Calculated properties

formula	space group	theory	result
ordered Cs0.5Rb0.5TlTe	P-3m1	r²SCAN+rVV10	absolute value of the nuclear quadrupole coupling constant of rubidium 14.6 MHz; highest nuclear quadrupole resonance frequency of rubidium 7.30 MHz; EFG tensor eigenvalue Vzz for Tl 2.47 ×10²¹ V/m²; thallium electric field gradient (EFG) asymmetry parameter 0.00; EFG tensor eigenvalue Vzz for Te -1.81 ×10²¹ V/m²; tellurium electric field gradient (EFG) asymmetry parameter 0.00
MnNiP2	Pmn21	DFT (r2SCAN)	absolute value of the nuclear quadrupole coupling constant of nickel 5.99 MHz; highest nuclear quadrupole resonance frequency of nickel 3.03 MHz
La5RuIn2	Pbam	DFT (r2SCAN)	absolute value of the nuclear quadrupole coupling constant of indium 97.0 MHz; highest nuclear quadrupole resonance frequency of indium 15.6 MHz
C2H18MnN2O12S2	P-1	r²SCAN+U+rVV10	absolute value of the nuclear quadrupole coupling constant of manganese 9.82 MHz; highest nuclear quadrupole resonance frequency of manganese 2.63 MHz; EFG tensor eigenvalue Vzz for C 3.47 ×10²¹ V/m²; carbon electric field gradient (EFG) asymmetry parameter 0.37; EFG tensor eigenvalue Vzz for S 1.05 ×10²¹ V/m²; sulfur electric field gradient (EFG) asymmetry parameter 0.44
Zr5Ga2Bi	I4/mcm	DFT (r2SCAN)	absolute value of the nuclear quadrupole coupling constant of bismuth 61.2 MHz; highest nuclear quadrupole resonance frequency of bismuth 10.2 MHz
ZrPdPtAu	I-4m2	DFT (r2SCAN)	absolute value of the nuclear quadrupole coupling constant of palladium 32.1 MHz; highest nuclear quadrupole resonance frequency of palladium 9.64 MHz
Li3Sc3USe8	R-3m	DFT (r2SCAN)	absolute value of the nuclear quadrupole coupling constant of scandium 2.97 MHz; highest nuclear quadrupole resonance frequency of scandium 0.618 MHz
Cr2Zn9Ga3	P-3m1	DFT (r2SCAN)	absolute value of the nuclear quadrupole coupling constant of gallium 39.6 MHz; highest nuclear quadrupole resonance frequency of gallium 20.0 MHz